Computed values

HfMnAs2 [P-6m2] | r²SCAN | centre of gravity of the occupied As 4p states with respect to the Fermi energy: -3.89 eV
La4Pd3Bi8 [P-4m2] | r2SCAN+rVV10 | centre of gravity of the occupied Bi 6s states with respect to the Fermi energy: -10.75 eV | Bi 6p electron count per atom (filled states): 3.3 | centre of gravity of the occupied Bi 6p states with respect to the Fermi energy: -2.34 eV
Sr3InBi3 [Pnma] | r2SCAN+rVV10 | centre of gravity of the occupied Bi 6p states with respect to the Fermi energy: -1.84 eV
La4GeSbS2 [P2/m] | r2SCAN+rVV10 | centre of gravity of the occupied S 3p states with respect to the Fermi energy: -4.22 eV
Ag2AsS2 [C2/m] | r²SCAN | centre of gravity of the occupied S 3p states with respect to the Fermi energy: -3.61 eV
UCdBi2 [P4/mmm] | r2SCAN+rVV10 | centre of gravity of the occupied Bi 6s states with respect to the Fermi energy: -11.09 eV | Bi 6p electron count per atom (filled states): 3.4 | centre of gravity of the occupied Bi 6p states with respect to the Fermi energy: -2.79 eV
Sr2GeAsP [P2_1/m] | r2SCAN+rVV10 | centre of gravity of the occupied As 4p states with respect to the Fermi energy: -2.29 eV | P 3p electron count per atom (filled states): 4.1 | centre of gravity of the occupied P 3p states with respect to the Fermi energy: -2.94 eV
MnInZrTe3 [Cmcm] | r2SCAN+rVV10 | centre of gravity of the occupied Zr 4d states with respect to the Fermi energy: -2.66 eV | Te 5s electron count per atom (filled states): 1.8 | centre of gravity of the occupied Te 5s states with respect to the Fermi energy: -11.71 eV | Te 5p electron count per atom (filled states): 4.5 | centre of gravity of the occupied Te 5p states with respect to the Fermi energy: -3.29 eV
Ba2UMg2As4 [C2/m] | r2SCAN+rVV10 | centre of gravity of the occupied As 4s states with respect to the Fermi energy: -10.35 eV | As 4p electron count per atom (filled states): 4.5 | centre of gravity of the occupied As 4p states with respect to the Fermi energy: -2.31 eV
CsIn2Bi2 [I4/mmm] | r2SCAN+rVV10 | centre of gravity of the occupied Bi 6s states with respect to the Fermi energy: -10.99 eV | Bi 6p electron count per atom (filled states): 3.5 | centre of gravity of the occupied Bi 6p states with respect to the Fermi energy: -2.65 eV
Pa2GeAs3 [P-4m2] | r²SCAN | centre of gravity of the occupied Ge 4p states with respect to the Fermi energy: -2.75 eV | As 4s electron count per atom (filled states): 1.4 | centre of gravity of the occupied As 4s states with respect to the Fermi energy: -10.79 eV | As 4p electron count per atom (filled states): 3.3 | centre of gravity of the occupied As 4p states with respect to the Fermi energy: -2.87 eV
La2Ni3As4 [P-4m2] | r²SCAN | centre of gravity of the occupied As 4s states with respect to the Fermi energy: -11.51 eV | As 4p electron count per atom (filled states): 3.6 | centre of gravity of the occupied As 4p states with respect to the Fermi energy: -3.80 eV